| crystal | space group | method | colour parameter L* | a* value | b* (CIELAB color) | C* (CIELAB color) |
|---|---|---|---|---|---|---|
| TiNb2Au | P4/mmm | r²SCAN | 83 | 1 | 4 | 4 |
| PdSrAsO₆ | P312 | r²SCAN | 48 | -4 | -10 | 11 |
| SiBiP | P3m1 | r2SCAN+rVV10 | 65 | -6 | -8 | 10 |
| Pd₄Si | Cmmm | r²SCAN | 77 | 0.00 | 0.00 | 0.00 |